Simulation summary

MnPO4 (space group Pnma) | r2SCAN+U | pressure coefficient of the band gap dE_g/dP 18.7 meV/GPa | theoretical band gap volume deformation potential -1.97 eV | theoretical direct-gap volume deformation potential aV -1.97 eV | log-log slope of magnetic moment versus volume 0.13 | bulk modulus (K) 105 GPa
tetragonal KNaNdO5Ta (space group P4/nmm) | r2SCAN meta-GGA (remark: 4f levels left out) | pressure coefficient of the band gap dE_g/dP 9.7 meV/GPa | theoretical band gap volume deformation potential -0.80 eV | theoretical direct-gap volume deformation potential aV -0.80 eV | bulk modulus (K) 81.7 GPa
YTaPt2Sn2 (space group Pmn21) | r2SCAN meta-GGA | pressure coefficient of the band gap dE_g/dP 1.0 meV/GPa | theoretical band gap volume deformation potential -0.13 eV | theoretical direct-gap volume deformation potential aV -0.60 eV | bulk modulus (K) 133 GPa
rhombohedral AuBa2P (space group R3m) | r2SCAN+rVV10 | pressure coefficient of the band gap dE_g/dP -5.5 meV/GPa | theoretical band gap volume deformation potential 0.16 eV | theoretical direct-gap volume deformation potential aV -0.25 eV | bulk modulus (K) 29.4 GPa
tetragonal Ag2F6Te (space group P4_2/mnm) | r2SCAN meta-GGA | pressure coefficient of the band gap dE_g/dP -39.4 meV/GPa | theoretical band gap volume deformation potential 1.76 eV | bulk modulus (K) 44.7 GPa
hexagonal ClO12P3Pb5 (space group P6_3/m) | r2SCAN meta-GGA | pressure coefficient of the band gap dE_g/dP -16.7 meV/GPa | theoretical band gap volume deformation potential 1.00 eV | theoretical direct-gap volume deformation potential aV 0.40 eV | bulk modulus (K) 60.1 GPa
orthorhombic C5H5BF4KNO (space group Pbcm) | r2SCAN+rVV10 | pressure coefficient of the band gap dE_g/dP -153 meV/GPa | theoretical band gap volume deformation potential 2.83 eV | theoretical direct-gap volume deformation potential aV 3.40 eV | bulk modulus (K) 18.5 GPa
monoclinic Ag2F6Ge (space group P2_1/c) | r2SCAN meta-GGA | pressure coefficient of the band gap dE_g/dP -31.2 meV/GPa | theoretical band gap volume deformation potential 1.18 eV | theoretical direct-gap volume deformation potential aV 1.06 eV | bulk modulus (K) 37.7 GPa
triclinic (C8H14N2)Cl2 (space group P-1) | r2SCAN+rVV10 | pressure coefficient of the band gap dE_g/dP -149 meV/GPa | theoretical band gap volume deformation potential 1.92 eV | theoretical direct-gap volume deformation potential aV 2.14 eV | bulk modulus (K) 12.9 GPa
monoclinic NaO3RbTi (space group C2/c) | r2SCAN meta-GGA | pressure coefficient of the band gap dE_g/dP 7.0 meV/GPa | theoretical band gap volume deformation potential -0.45 eV | theoretical direct-gap volume deformation potential aV -0.64 eV | bulk modulus (K) 64.6 GPa
rhombohedral CoCuS2 (space group R-3m) | r2SCAN meta-GGA | pressure coefficient of the band gap dE_g/dP -13.3 meV/GPa | theoretical band gap volume deformation potential 1.37 eV | theoretical direct-gap volume deformation potential aV 0.00 eV | bulk modulus (K) 103 GPa
orthorhombic Cs2Pt3S4 (space group Fmmm) | r2SCAN+rVV10 | pressure coefficient of the band gap dE_g/dP -26.5 meV/GPa | theoretical band gap volume deformation potential 0.70 eV | theoretical direct-gap volume deformation potential aV 1.35 eV | bulk modulus (K) 26.4 GPa
Mn2FeCr3O8 (space group R-3m) | r2SCAN+U | pressure coefficient of the band gap dE_g/dP -12.9 meV/GPa | theoretical band gap volume deformation potential 2.37 eV | theoretical direct-gap volume deformation potential aV 2.37 eV | log-log slope of magnetic moment versus volume 0.19 | bulk modulus (K) 183 GPa
SnSeS (space group C2/m) | r2SCAN+rVV10 | pressure coefficient of the band gap dE_g/dP -118 meV/GPa | theoretical band gap volume deformation potential 2.81 eV | theoretical direct-gap volume deformation potential aV 2.48 eV | bulk modulus (K) 23.7 GPa
monoclinic CrFO (space group P2_1/c) | r2SCAN+U | pressure coefficient of the band gap dE_g/dP 12.2 meV/GPa | theoretical band gap volume deformation potential -1.98 eV | theoretical direct-gap volume deformation potential aV -2.00 eV | log-log slope of magnetic moment versus volume 0.16 | bulk modulus (K) 163 GPa
monoclinic N3ScW (space group P2_1/m) | r2SCAN meta-GGA | pressure coefficient of the band gap dE_g/dP 12.9 meV/GPa | theoretical band gap volume deformation potential -1.13 eV | theoretical direct-gap volume deformation potential aV -1.13 eV | bulk modulus (K) 87.8 GPa